DFT results

Calculations on HgCd2S2Se (P3m1) with PBE+D4 yield a cell volume V of 161.3 Å³, a number of formula units Z of 1 and a volume per atom of 26.89 Å³.